tetragonal Mn₂FeF₆ (space group P4₂/mnm) | r²SCAN+U shifted to the HSE06 gap | long-wavelength limit of the optical refractive index n_∞: 1.52 | electronic dielectric constant: 2.32 | real part of the complex refractive index at 589 nm: 1.54 | zero-frequency electronic birefringence Δn(0): 0.015 | birefringence (λ = 589 nm): 0.015 | Abbe number V_d: 56
triclinic TlHfPS₅ (space group P1̄) | r²SCAN+rVV10 | C45: -3.2 GPa | C46: 1.6 GPa | C56: -1.0 GPa
orthorhombic Ge₂SeTe (space group Pmn2₁) | GW (G₀W₀@HSE06) | calculated E_gap: 0.79 eV
Ti₀.₇₄₄Zr₀.₂₅₆S₂ (space group P3̄m1), disordered solid solution | HSE | energy gap E_g from the VBM to the CB valley at k ≈ (0, 0.35, 0.33): 1.11 eV